Simulation summary

Formula & Space group & Functional & Volume of the conventional unit cell (Z = 2) [Å³] \\
\hline
Tl$_{3}$ScCr$_{2}$Se$_{6}$ & C2/m, no. 12 & r2SCAN & 586.6 \\